Computed values

r²SCAN+rVV10 run on beta-silver mercuric iodide finished: ΔE_hull = 5 meV atom⁻¹, cohesive energy per atom = 2.13 eV atom⁻¹, theoretical density = 6.03 g/cc, ΔH_f (incl. SOC) = -0.282 eV atom⁻¹; vs experimental value: density = 6.1 g/cm³ (tetragonal)
r2SCAN run on IrNi3Sb8 in P2/m, No. 10 finished: Sb 5p orbital occupancy per atom = 3.3, occupied Sb 5p band center relative to the Fermi level = -3.38 eV
the RPA on formation and cohesion (on r²SCAN's orbitals) run on LiBrO4·3H2O in P63mc, No. 186 finished: RPA cohesive energy = 3.03 eV atom⁻¹, compound formation energy from RPA total energies = -0.785 eV atom⁻¹
r²SCAN+rVV10 run on Y2BaSe4 in Cmcm, No. 63 finished: ratio of bulk modulus to shear modulus = 1.96, compressional wave velocity = 4.29 km/s, transverse wave speed c_T = 2.36 km/s, average speed of sound = 2.63 km/s, Debye temperature = 256 K, κ_ph,min = 0.53 W m-1 K-1
BEEF-vdW run on CaO3 in Aea2, No. 41 finished: formation enthalpy = -1.51 eV atom⁻¹
r²SCAN+rVV10 run on SrBa2Te3 in P-3m1, No. 164 finished: ΔE_hull = 6 meV atom⁻¹, cohesive energy per atom = 4.40 eV atom⁻¹, theoretical density = 5.02 g/cc, ΔH_f (incl. SOC) = -2.076 eV atom⁻¹
r2SCAN run on AuMgLiSe2 in Pccm, No. 49 finished: volume = 22.7 Å^3/atom
r2SCAN run on SrMgF4 (strontium magnesium tetrafluoride) in Cmc21, No. 36, (010) facet, F-terminated, with SrF beneath, from the bulk band edges finished: CBM depth below vacuum = 1.07 eV